Simulation summary

Calculations on non-crystalline Hf–Zr–O–N (31 at.% Hf, 3.1 at.% Zr, 61.3 at.% O and 4.6 at.% N) with r²SCAN+rVV10 (remark: a learned potential made the glass; this method failed its lab check; its conductivities tend to be low) yield a vibrational thermal conductivity at 100 K in the Allen–Feldman model of 0.425 W/m·K, a vibrational thermal conductivity at 150 K in the Allen–Feldman model of 0.585 W/m·K, a vibrational thermal conductivity at 200 K in the Allen–Feldman model of 0.709 W/m·K, a vibrational thermal conductivity at 250 K in the Allen–Feldman model of 0.800 W/m·K, a vibrational thermal conductivity at 400 K in the Allen–Feldman model of 0.948 W/m·K and a vibrational thermal conductivity at 500 K in the Allen–Feldman model of 0.994 W/m·K.

With r²SCAN+SOC, we obtain for Ba₃TiAs₄ [Pnma] a spin splitting of the valence band of 0.00 meV, a spin-splitting parameter α of the valence band of 0.00 eV Å, a magnitude of the conduction-band spin splitting of 0.00 meV and a spin-splitting parameter α of the conduction band of 0.00 eV Å.

With r²SCAN, we obtain for Y₅CN₄ [R-3m] a plasma energy of 1.80 eV, an rms electron group velocity at EF of 3.52 ×10⁵ m/s, a ρλ of 56.2 ×10⁻¹⁶ Ω m², a minimum plasma frequency of 0.40 eV, a max. plasma freq. of 2.19 eV and a ρλ product along the best axis of 38.2 ×10⁻¹⁶ Ω m².

Calculations on FeV₂Se₄ [Cm] with r²SCAN yield an elastic stiffness C11 of 123 GPa, an elastic stiffness C12 of 40.5 GPa, an elastic stiffness C13 of 36.8 GPa, an elastic stiffness C22 of 126 GPa, an elastic stiffness C23 of 39.2 GPa and an elastic stiffness C33 of 140 GPa.

When Li2HgSnSe4 (Pmn21) is measured, the band gap is 1.93 eV (single crystal). Calculations on Li₂HgSnSe₄ [I-42m] with HSE06 yield a calculated bandgap energy of 1.78 eV.

With r²SCAN, we obtain for InAl2P3 [Cc] (remark: signs depend on the cell's orientation) a d31 of -0.1 pC/N, a d32 of 0.0 pC/N, a d33 of 0.2 pC/N and a d35 of 0.0 pC/N.

Calculations on Ru₅Ir₇ [Cm] with r²SCAN yield a DOS(EF) of 0.93 per eV per atom.

Calculations on La₃In₂Ga₃O₁₂ [Ia-3d] (T = 600 K) with r²SCAN yield a lattice thermal conductivity (kL) of 3.8 W/m·K, a κ_lat without phonon-isotope scattering of 4.0 W/m·K, a lattice thermal conductivity at a grain size of 100 nm of 2.6 W/m·K, a phonon thermal diffusivity Dph of 1.3 mm²/s, a CV/V of 2.85 MJ/(m³ K) and an anharmonic phonon linewidth as a percentage of phonon frequency (weighted by heat capacity) of 3.4.

With r²SCAN, we obtain for alpha-KGdW₂O₈ (T = 300 K) a frequency below which phonons contribute 50% of κL in 100 nm grains of 62 cm⁻¹ and a frequency below which phonons contribute 90% of κL in 100 nm grains of 525 cm⁻¹.

With r²SCAN+rVV10 shifted to the HSE06 gap, we obtain for FrGaSeS [P-1] a refractive index (589 nm, nearly ⊥ ab plane) of 2.09, a refractive index n at 8° from [010] (λ = 589 nm) of 2.18 and a refractive index na at 589 nm of 2.25.

With r²SCAN, we obtain for a FeCo₁₀B₃(111) slab [Fm-3m] a surface energy per unit area of 2.44 J m-2.

With r²SCAN, we obtain for Y₂Ag₃Si [Fmmm] an absorption cross section per particle volume (C_abs/V) for a small sphere immersed in water, 400 to 700 nm of 29 μm²/μm³ and an absorption cross section per particle volume (C_abs/V) for a small sphere immersed in water, 700 to 1350 nm of 5.5 μm²/μm³.

With r²SCAN+rVV10, we obtain for a trigonal La₂O₂Se(01-11)/trigonal La₂O₂S(01-11) junction a work per unit area to separate the interface into two free surfaces of 1.48 J m-2, a shortest nearest-neighbor distance across the interface of 2.43 angstrom and a potential step due to the interface dipole of 0.286 eV.

Calculations on Rb₃NbF₇ [Cm] with r²SCAN yield a mean Bader charge on rubidium atoms of 0.92 e, a mean Bader charge on niobium atoms of 2.71 e and a mean Bader charge on fluorine atoms of -0.78 e.

Calculations on Y₄Ni₂Pd [I-42d] with r²SCAN yield an average interband dielectric loss factor ε″ over the 800–2500 nm band of 41.

Calculations on ordered CdS₀.₇₅Te₀.₂₅ [R3m] with HISS+SOC yield a cell volume per atom of 27.2 A^3/atom.

Calculations on Ca4P2Te [I-42d] with r²SCAN+rVV10 yield a ΔHf of -1.51 eV atom⁻¹.

With r²SCAN, we obtain for Y₆As₃P₂S [C2/m] a DOS(EF) of 0.16 per eV per atom.

With r²SCAN+U, we obtain for CaV₄O₁₀ [Pmm2] a mean Bader charge on calcium atoms of 1.64 e, a mean Bader charge on vanadium atoms of 2.23 e and a mean Bader charge on oxygen atoms of -1.06 e.

Calculations on CaPdIn₄ [Pmma] (spin-orbit: if heavy) with r²SCAN with the coupling to phonons yield a Sommerfeld constant from r2SCAN with any spin-orbit coupling correction included of 6.67 mJ/(mol K²).

Calculations on BaGeSe₂ [Pmc2₁] with r²SCAN and r²SCAN+rVV10 yield an electronic part of the relative permittivity (εel) of 8.36, an ionic dielectric constant of 10.6, a refractive index of 2.89, a linear birefringence of 0.605, a normal-incidence reflectance below the band gap of 0.236 and an electronic dipole polarizability of 19.5 Å³ per formula unit.

With HSE06, we obtain for the Al 2p3/2 core level of CsCl-type RuAl an electron binding energy with the Fermi level taken as zero of 71.51 eV.

With r²SCAN, we obtain for Zr₂TiNi₂Pd₂As₄ [Pm] a palladium 4d occupation number per atom of 9.1, a centroid of the occupied Pd 4d PDOS (EF = 0) of -4.05 eV, an arsenic 4s occupation number per atom of 1.6, a centroid of the occupied As 4s PDOS (EF = 0) of -12.15 eV, an arsenic 4p occupation number per atom of 3.8 and a centroid of the occupied As 4p PDOS (EF = 0) of -4.28 eV.

Calculations on Ag₄Au₃Sn₂ [C2/m] with r²SCAN yield an interband ε2 at 3 eV of 7.3 and an interband ε2 at 5 eV of 4.2.